With DFT-r2SCAN, we obtain for trigonal ZnCuPt (P3m1) a density of states at the Fermi level of 0.24 per eV per atom. With DFT-r2SCAN, we obtain for tetragonal Al2AgLa3 (P4/mmm) a density of states at the Fermi level of 0.56 per eV per atom.